Computed values

DFT (LDA) run on Rb2ScSbSe4 [No. 10] finished: unit-cell volume (8 atoms) = 218.4 Å³
TM run on Mg3SiGe [Pmc21] finished: conventional cell volume = 189.2 Å³, number of formula units Z = 2
DFT-PBEsol run on hexagonal Na3Bi [No. 194] finished: unit cell volume (8 atoms) = 243.8 Å³
DFT-r2SCAN run on RhPdAl2 [No. 225] finished: unit-cell volume (16 atoms) = 219.7 Å³
MS1 run on LaSiO [R-3m] finished: unit cell volume (hexagonal axes, 18 atoms) = 362.6 Å³, volume per atom = 20.14 Å³
MACE-MPA-0+D3(BJ) (machine-learned potential) run on BeTe [No. 164] finished: volume of the conventional unit cell (4 atoms) = 93.89 Å³, volume per atom = 23.47 Å³
DFT-PBEsol run on CuAu-ordered Ga2AsSb [P-4m2] finished: cell volume V (4 atoms) = 102.3 Å³
PBE+D3(BJ) run on beta-GaSe [P63/mmc] finished: unit cell volume (8 atoms) = 196.2 Å³
DFT-r2SCAN run on CaZn2CoTe4 [No. 166] finished: unit cell volume (hexagonal axes, Z = 3) = 646.1 Å³
DFT-r2SCAN run on CaLaIrRuSn2 [Pmm2] finished: volume of the conventional unit cell (Z = 1) = 145.8 Å³, volume per atom = 24.31 Å³
MACE-MPA-0 (machine-learned potential) run on TaNb2Au3 [P4/mmm] finished: cell volume V (Z = 1) = 105.4 Å³, volume per atom = 17.56 Å³
DFT-r2SCAN run on Bi2TeO6 [No. 64] finished: unit cell volume = 483.5 Å³, number of formula units Z = 4
DFT-r2SCAN run on Ge3Si7O20 [No. 82] finished: cell volume = 900.6 Å³, number of atoms in the cell = 60, volume per atom = 15.01 Å³
DFT-PBEsol run on SrCa4O5 [No. 12] finished: volume of the unit cell = 284.0 Å³, number of formula units Z = 2, volume per atom = 14.20 Å³
DFT-PBEsol run on TiVGe2Si2 [No. 22] finished: cell volume V = 334.8 Å³, number of atoms in the cell = 24, volume per atom = 13.95 Å³
DFT-r2SCAN run on Sc3Rh4Cu [No. 166] finished: unit-cell volume (hexagonal axes) = 370.3 Å³, number of atoms in the cell = 24